Pt1 V3 [Pm$\bar{3}$m, #221] by PBEsol+DMFT → electronic specific-heat coefficient γ 22.612 mJ/(mol K²)
Ca2ReNi2 [C2/m] by PBEsol+DMFT → electronic specific-heat coefficient γ 13.445 mJ/(mol K²)
V2S3Se [Pm] by PBEsol+DMFT → electronic specific-heat coefficient γ 27.234 mJ/(mol K²)
Fe1 P1 Se1 [Immm, #71] by PBEsol+DMFT → electronic specific-heat coefficient γ 10.644 mJ/(mol K²)
N6 V5 W1 [P$\bar{6}$2m, #189] by PBEsol+DMFT → electronic specific-heat coefficient γ 6.61 mJ/(mol K²)
Mo1 N2 Sc3 Sn2 [P3m1, #156] by PBEsol+DMFT → electronic specific-heat coefficient γ 6.768 mJ/(mol K²)
Co7 Ge1 [Fm$\bar{3}$m, #225] by PBEsol+DMFT → electronic specific-heat coefficient γ 96.40 mJ/(mol K²)
Al2 Co2 Fe1 Ir1 Ti2 [P$\bar{4}$m2, #115] by PBEsol+DMFT → electronic specific-heat coefficient γ 24.416 mJ/(mol K²)
Pt1 Rh2 [P$\bar{3}$m1, #164] by PBEsol+DMFT → electronic specific-heat coefficient γ 12.951 mJ/(mol K²)
C1 N2 Ti1 W2 [P3m1, #156] by PBEsol+DMFT → electronic specific-heat coefficient γ 6.144 mJ/(mol K²)
Zr6FeSe2 [P-62m] by PBEsol+DMFT → electronic specific-heat coefficient γ 20.934 mJ/(mol K²)
D019 Ti$_{3}$In by PBEsol+DMFT → electronic specific-heat coefficient γ 11.952 mJ/(mol K²)
Pd3 Sn1 [Fm$\bar{3}$m, #225], constrained to the Cu$_{3}$Sn lattice by PBEsol+DMFT → electronic specific-heat coefficient γ 3.008 mJ/(mol K²)
Ni1 Ru2 Si2 [P3m1, #156] by PBEsol+DMFT → electronic specific-heat coefficient γ 15.470 mJ/(mol K²)
Ni3 Sb2 [Ibam, #72], -1% (001) biaxial strain by PBEsol+DMFT → electronic specific-heat coefficient γ 6.775 mJ/(mol K²)
Ir1 Rh7 [Fm$\bar{3}$m, #225] by PBEsol+DMFT → electronic specific-heat coefficient γ 28.480 mJ/(mol K²)